Computed values

[r2SCAN+rVV10] Cs₃RuCl₆ (cesium ruthenium chloride) (space group C2/m): EFG tensor eigenvalue Vzz for Ru = 18.4 ×10²¹ V/m², EFG asymmetry (Ru) = 0.02, Ru quadrupolar coupling constant CQ (absolute value) = 205 MHz, highest Ru NQR frequency = 61.5 MHz
[r2SCAN+rVV10] Cs2PbCu2Br6 (space group C2/m): EFG tensor eigenvalue Vzz for Cs = 1.19 ×10²¹ V/m², EFG asymmetry (Cs) = 0.42, Cs quadrupolar coupling constant CQ (absolute value) = 0.098 MHz, highest Cs NQR frequency = 0.021 MHz, EFG tensor eigenvalue Vzz for Pb = -5.38 ×10²¹ V/m², EFG asymmetry (Pb) = 0.66
[r2SCAN+rVV10] Cs₂KScBi₂ intermetallic (space group Ibam): EFG tensor eigenvalue Vzz for Cs = 5.16 ×10²¹ V/m², EFG asymmetry (Cs) = 0.90, Cs quadrupolar coupling constant CQ (absolute value) = 0.428 MHz, highest Cs NQR frequency = 0.084 MHz, EFG tensor eigenvalue Vzz for K = -2.81 ×10²¹ V/m², EFG asymmetry (K) = 0.31
[r2SCAN+rVV10] Ag(C2H6N2S)(CN) (space group P-1): EFG tensor eigenvalue Vzz for Ag = -16.8 ×10²¹ V/m², EFG asymmetry (Ag) = 0.40, EFG tensor eigenvalue Vzz for S = 21.0 ×10²¹ V/m², EFG asymmetry (S) = 0.29, S quadrupolar coupling constant CQ (absolute value) = 35.2 MHz, highest S NQR frequency = 17.8 MHz